First-principles data

Crystal; Symmetry; System; Theory; Remark; Result
Pt3Si4; C2/m; -; r²SCAN; -; "mean atoms-in-molecules (AIM) basin volume for Pt 22.1 Å^3; mean atoms-in-molecules (AIM) basin volume for Si 11.4 Å^3"
cubic BaZrO3; -; electrons; HSE06+SOC; -; "maximum power factor per unit relaxation time (PF/τ) at 300 K 12 ×10¹⁰ W/(m K² s); maximum power factor per unit relaxation time (PF/τ) at 600 K 39 ×10¹⁰ W/(m K² s); maximum power factor per unit relaxation time (PF/τ) at 900 K 74 ×10¹⁰ W/(m K² s)"
NaInF2Cl2; P4/mmm; -; PBEsol; doubtful: the cell is unstable against strain in DFT; "elastic tensor component C11 127.3 GPa; elastic tensor component C12 2.71 GPa; elastic tensor component C13 12.68 GPa; elastic tensor component C33 91.56 GPa; elastic tensor component C44 -40.01 GPa"
ordered CdS0.4Se0.6; R-3m; -; r2SCAN+SOC; doubtful: it includes the strain energy of another functional's geometry; E_form -0.7 eV/atom
Sr5Sb3F; I4/mcm; -; r2SCAN+rVV10; -; "convex hull distance ΔE_hull 0.0 meV per atom; E_coh per atom 3.90 eV/atom; density 4.69 g cm⁻³; formation energy with SOC -1.790 eV/atom"
zincblende InP; -; complex of substitutional Si on the In site and substitutional Sn on the In site (SiIn–SnIn); r²SCAN; -; lowest energy found relative to the nearest-neighbour configuration for defects 5.91 Å apart in charge state +2 -0.12 eV
TiW2Ni; P4/nmm; NSP calculation; r²SCAN; -; "density 13.50 g cm⁻³; E_coh per atom 6.50 eV/atom; DOS at the Fermi level 0.518 per eV per atom"
CaLaAu3; Cmcm; -; r²SCAN; -; DOS(E_F) 0.66 per eV per atom
In2MoSbO8; Cmmm; at 300 K; r2SCAN+U; -; "intragrain lattice thermal conductivity along a for a grain size of 100 nm 14 W m⁻¹ K⁻¹; b-axis lattice thermal conductivity of a single 100 nm grain 9.1 W m⁻¹ K⁻¹; phonon thermal conductivity in the c direction inside one 100 nm grain 19 W m⁻¹ K⁻¹"
cristobalite-type PON; I2_12_12_1; -; r²SCAN; -; V/N 12 A^3/atom
C8H16N4S2; P-1; -; r2SCAN+rVV10 shifted to the HSE06 gap; -; "theoretical absorption edge offset above E_g 0.14 eV; energy at which direct absorption first reaches 10 per micrometre 3.89 eV; coefficient of direct absorption for 589 nm light 0.00 per μm; photovoltaic efficiency limit of a 0.5 μm film from direct optical transitions 6.9 %"
amorphous Ga0.45In0.45Zn0.1O1.45; -; -; r2SCAN+rVV10; a learned potential made the glass; "electronic dielectric constant 4.14; static permittivity ε_s 15.5"